First-principles data

AgInSn (space group I4mm) was studied in PBEsol+SOC, where its calculated band gap Eg equals 0.00 eV. Within SCAN, CuSi2P3 (space group Imm2) (-1% biaxial strain in the (100) plane) is found to have a calculated band gap Eg of 0.00 eV. Within HSEsol, Ti2CO (space group R3m) is found to have a calculated band gap Eg of 0.00 eV. Within r²SCAN, Mg7B (space group I4/mmm) is found to have a calculated band gap Eg of 0.00 eV. NiInTaSe3 (space group P21/m) was studied in HSE, where its calculated band gap Eg equals 0.00 eV. CaGa2P2O7 (space group R32) was studied in GW (G0W0@r²SCAN), where its calculated band gap Eg equals 6.24 eV. CdPb3Te4 (space group Pmm2) was studied in HSE, where its calculated band gap Eg equals 0.54 eV. Within PBE0, Li4Mn(O2)3 (space group R3c) is found to have a calculated band gap Eg of 4.00 eV.